{"compound": "rhombohedral HfSBr", "space_group": "R3m, No. 160", "method": "LDA", "bulk modulus [GPa]": 45}
{"compound": "hexagonal La2Fe2I", "space_group": "P6_3/mmc, No. 194", "method": "r2SCAN+rVV10", "bulk modulus [GPa]": 50}
{"compound": "tetragonal Ni2ZnAl", "space_group": "P4/mmm, No. 123", "method": "r²SCAN", "bulk modulus [GPa]": 173}
{"compound": "monoclinic SrOBr", "space_group": "C2/m, No. 12", "method": "MACE-MPA-0+D3(BJ) (machine-learned potential)", "bulk modulus [GPa]": 21}
{"compound": "B-Ta2O5", "space_group": "C2/c", "method": "r²SCAN", "bulk modulus [GPa]": 139}
{"compound": "tetragonal BaLa2Ta2N6", "space_group": "I4/mmm, No. 139", "method": "r²SCAN", "bulk modulus [GPa]": 135}
{"compound": "orthorhombic Pd5Te", "space_group": "Cmmm, No. 65", "method": "GGA-PBEsol", "bulk modulus [GPa]": 179}
{"compound": "hexagonal Ti2SbP", "space_group": "P6_3/mmc, No. 194", "method": "r²SCAN", "bulk modulus [GPa]": 121}
{"compound": "EuZn11", "space_group": "I41/amd", "method": "r²SCAN", "bulk modulus [GPa]": 86}
{"compound": "trigonal Ag5MgSbO6", "space_group": "P-31c, No. 163", "method": "r²SCAN", "bulk modulus [GPa]": 126}
{"compound": "rhombohedral ScSnO2", "space_group": "R-3m, No. 166", "method": "r²SCAN", "bulk modulus [GPa]": 128}
{"compound": "monoclinic Ba2Cu2SSe2", "space_group": "C2/m, No. 12", "method": "PET-OMAD-S (machine-learned potential)", "bulk modulus [GPa]": 49}
{"compound": "tetragonal NbRu2Pt", "space_group": "P4/mmm, No. 123", "method": "PET-OMat-S (machine-learned potential)", "bulk modulus [GPa]": 258}
{"compound": "cubic Tl2Ni2O7", "space_group": "Fd-3m, No. 227", "method": "r²SCAN", "bulk modulus [GPa]": 206}
{"compound": "orthorhombic SrRhPdAl5", "space_group": "Imm2, No. 44", "method": "r²SCAN", "bulk modulus [GPa]": 80}
{"compound": "trigonal NbZrS3Te", "space_group": "P3m1, No. 156", "method": "r2SCAN+D3(BJ)", "bulk modulus [GPa]": 39}
{"compound": "monoclinic ZnIn2GeN4", "space_group": "Pc, No. 7", "method": "r²SCAN", "bulk modulus [GPa]": 160}
{"compound": "PdCuAuIn", "space_group": "Pmmm", "method": "r²SCAN", "bulk modulus [GPa]": 142}
{"compound": "monoclinic ErTa3O9", "space_group": "P2_1/m, No. 11", "method": "r²SCAN", "bulk modulus [GPa]": 154}
{"compound": "orthorhombic Ti2ZnAl3", "space_group": "Cmmm, No. 65", "method": "r²SCAN", "bulk modulus [GPa]": 117}
{"compound": "rhombohedral Na2SiTeO6", "space_group": "R3, No. 146", "method": "SevenNet-0 (machine-learned potential)", "bulk modulus [GPa]": 87}
{"compound": "trigonal Hf6In2N", "space_group": "P-3m1, No. 164", "method": "r²SCAN", "bulk modulus [GPa]": 128}
{"compound": "monoclinic GeTeO5", "space_group": "C2/c, No. 15", "method": "r²SCAN", "bulk modulus [GPa]": 90}
{"compound": "TaNbMo2C2", "space_group": "P3m1", "method": "GGA-PBEsol", "bulk modulus [GPa]": 268}